Simulation summary

Q: What does r²SCAN give for Ba6NiRh (space group R-3)?
A: The resistivity times mean free path along worst axis is 61.3 ×10⁻¹⁶ Ω m² and the spin polarisation of current is 13 %.

Q: What does r2SCAN+U give for monoclinic V6O7F5 (space group Pm)?
A: The resistivity times mean free path along worst axis is 177 ×10⁻¹⁶ Ω m² and the spin polarisation of current is 100 %.

Q: What does r²SCAN give for tetragonal MnRhPdAl (space group I-4m2)?
A: The resistivity times mean free path along worst axis is 29.1 ×10⁻¹⁶ Ω m².

Task: estimate the r²SCAN result for La6IrSn2 (space group P-62m).
Answer: resistivity times mean free path along worst axis 53.5 ×10⁻¹⁶ Ω m²

Task: estimate the r2SCAN+rVV10 result for tetragonal La2PbSe (space group I41/amd).
Answer: resistivity times mean free path along worst axis 85.4 ×10⁻¹⁶ Ω m²

Task: estimate the r²SCAN result for tetragonal BaPd4Bi2 (space group I4/mcm).
Answer: resistivity times mean free path along worst axis 20.9 ×10⁻¹⁶ Ω m²

Task: estimate the r²SCAN result for orthorhombic Dy6Ni2Ga (space group Immm).
Answer: resistivity times mean free path along worst axis 42.7 ×10⁻¹⁶ Ω m²

Q: What does r2SCAN+rVV10 give for orthorhombic CaLa2Se3 (space group Immm)?
A: The resistivity times mean free path along worst axis is 27.8 ×10⁻¹⁶ Ω m².